Simulation summary

O3-NaScO2 (space group R-3m), positive charge carriers (holes) by r2SCAN with spin–orbit coupling => Seebeck coefficient at 900 K (doping 1e+18 per cm³) 861 μV/K, Seebeck coefficient at 900 K (doping 1e+19 per cm³) 663 μV/K, Seebeck coefficient at 900 K (doping 1e+20 per cm³) 465 μV/K, Seebeck coefficient at 900 K (doping 1e+21 per cm³) 271 μV/K
Cd4Al6O12S (space group I-43m), electrons by HSE06 with spin–orbit coupling => Seebeck coefficient at 900 K (doping 1e+18 per cm³) -521 μV/K, Seebeck coefficient at 900 K (doping 1e+19 per cm³) -324 μV/K, Seebeck coefficient at 900 K (doping 1e+20 per cm³) -145 μV/K